DFT results

Task: estimate the Stillinger-Weber (force field) result for Cd₄SSe₂Te (Amm2, No. 38) (P = 8 GPa).
Answer: volume 25 Å³ per atom

Task: estimate the r2SCAN with HSE06 band edges result for a Sn vacancy defect in Hf₃O₈Sn (P2, No. 3) (under the most favorable growth conditions for the defect).
Answer: formation energy (charge +4, Fermi level at VBM) 3.24 eV, formation energy (charge +3, Fermi level at VBM) 3.90 eV, formation energy (charge +1, Fermi level at VBM) 6.13 eV, formation energy (charge 0, Fermi level at VBM) 7.91 eV, formation energy (charge -3, Fermi level at VBM) 13.25 eV and formation energy (charge -4, Fermi level at VBM) 15.30 eV

Task: estimate the r2SCAN+rVV10 result for Cl₆Cs₂GdK (Fm-3m, No. 225).
Answer: Gd atomic magnetic moment μ(Gd) 6.94 μ_B

Task: estimate the r2SCAN+U result for CuO₅OsPb (C2/c, No. 15).
Answer: ρλ figure of merit along the worst transport axis 915 ×10⁻¹⁶ Ω m²

Task: estimate the DFT-r2SCAN result for Cd₄MgTe₈Zn₃ (P3m1, No. 156).
Answer: volume 33 Å³ per atom

Task: estimate the r2SCAN+rVV10 result for C13H7Cl3O3 (P-1).
Answer: volume 11 Å³ per atom

Q: What does DFT-r2SCAN give for La2SnO5 (Pbam)?
A: The effective LO phonon energy ħω_LO is 64 meV.

Q: What does DFT-r2SCAN give for Co3N (P6322)?
A: The formation energy per atom is 0.2 eV/atom.